At the LDA level, Mg3 N2 (R-3c, #167) shows a formation energy of -0.96 eV atom⁻¹. When Mg3 N2 (Ia-3) is measured, the formation enthalpy is -461.1 kJ/mol, or -0.9558 eV/atom (298 K).